orthorhombic K3S4Sb
functional: r2SCAN+rVV10
vibrational entropy (50 K): 43.2 J/(mol K)
vibrational entropy (100 K): 112.8 J/(mol K)
vibrational entropy (200 K): 220.0 J/(mol K)
vibrational entropy (298 K): 291.2 J/(mol K)
vibrational entropy (600 K): 425.6 J/(mol K)
vibrational entropy (1000 K): 526.4 J/(mol K)

Co2GeZn2 (P4/mbm, no. 127)
functional: r²SCAN
energy above hull: 134 meV/atom
cohesive energy: 3.20 eV/atom
states at Fermi level: 0.64 per eV per atom
unenhanced Sommerfeld coefficient: 7.50 mJ/(mol K²)
density: 8.08 g/cm³

CoRh2Sc6 (Fmmm, no. 69)
functional: r²SCAN
energy above hull: 45 meV/atom
cohesive energy: 4.94 eV/atom
states at Fermi level: 0.66 per eV per atom
unenhanced Sommerfeld coefficient: 13.95 mJ/(mol K²)
density: 5.05 g/cm³

stannite CdCu2Se4Sn (I-42m, no. 121)
functional: GGA-PBEsol
lowest optical phonon at the zone centre (negative if imaginary): 44.70 cm⁻¹
mean linear thermal expansion coefficient at 300 K: 6.404 10⁻⁶/K
mean Grüneisen parameter at 300 K: 0.731
heat capacity at constant pressure at 300 K: 192.08 J/(mol K)
entropy at 298.15 K: 322.08 J/(mol K)